NbP (P63/mmc, hexagonal) was studied in PW91, where its conventional cell volume equals 65.06 Å³, its number of atoms in the cell equals 4 and its volume per atom equals 16.27 Å³.